Sc2TeS2 (space group Immm); r2SCAN; volume of the unit cell: 252.0 Å³; number of atoms in the cell: 10
NbNi2Al (space group P4/mmm); SevenNet-0 (machine-learned potential); volume of the unit cell (4 atoms): 52.35 Å³; volume per atom: 13.09 Å³
LaCrS3 (space group Pnma); r2SCAN; volume of the unit cell (Z = 4): 396.6 Å³
L10 ZnPt (space group P4/mmm); LDA; volume of the unit cell: 27.08 Å³; number of atoms in the cell: 2; volume per atom: 13.54 Å³
AgSnF8 (space group C2/m); PBE; volume of the unit cell (Z = 2): 326.8 Å³; volume per atom: 16.34 Å³
Ir3SbO8 (space group Immm); r2SCAN; volume of the unit cell: 263.0 Å³; number of formula units Z: 2; volume per atom: 10.96 Å³
Mo3RuCN (space group Imm2); MACE-MPA-0 (machine-learned potential); volume of the unit cell (Z = 2): 144.6 Å³
Sc2AlP (space group Cmcm); PBEsol; volume of the unit cell: 309.1 Å³; number of formula units Z: 4
Hg9Sc2Ge4F24 (space group P-3); r²SCAN+D4; volume of the unit cell: 603.3 Å³; number of atoms in the cell: 39
HgCd3S2Te2 (space group P3m1); PBEsol; volume of the unit cell: 234.7 Å³; number of formula units Z: 1
CuAgGa2Se4 (space group I-4); r2SCAN; volume of the unit cell (Z = 2): 373.2 Å³; volume per atom: 23.33 Å³
WTaMo4 (space group Cmmm); HSE12s; volume of the unit cell: 189.3 Å³; number of formula units Z: 2
ordered Cs0.5Na0.5AsO3 (space group P1); r2SCAN; volume of the unit cell: 187.7 Å³; number of atoms in the cell: 10
Mn2ZnAs2 (space group P-3m1); optB88-vdW; volume of the unit cell (5 atoms): 90.00 Å³
AlCrF6 (space group Imma); r2SCAN; volume of the unit cell: 484.5 Å³; number of atoms in the cell: 32
SnHfO4 (space group P21/c); MACE-MPA-0 (machine-learned potential); volume of the unit cell: 151.9 Å³; number of formula units Z: 2; volume per atom: 12.66 Å³
TiTa2Cu (space group P4mm); PBEsol; volume of the unit cell: 63.38 Å³; number of atoms in the cell: 4; volume per atom: 15.84 Å³
BiV2O6 (space group P21/m); r2SCAN; volume of the unit cell: 216.9 Å³; number of atoms in the cell: 18
HfO2 (space group P42/nmc); TM; volume of the unit cell: 65.80 Å³; number of formula units Z: 2
Al2BN3 (space group Cmc2_1); r2SCAN; volume of the unit cell: 209.3 Å³; number of atoms in the cell: 24; volume per atom: 8.720 Å³
NaSbO3 (space group Fd-3m); r²SCAN+rVV10; volume of the unit cell (80 atoms): 1073 Å³
K3CuC4 (space group P4_2/mcm); r2SCAN; volume of the unit cell (Z = 2): 400.5 Å³
lanthanum copper oxysulfide (space group P4/nmm); r2SCAN; volume of the unit cell (8 atoms): 135.2 Å³
caesium silver bismuth iodide (space group Fm-3m); PBE+D3(BJ); volume of the unit cell (40 atoms): 1780 Å³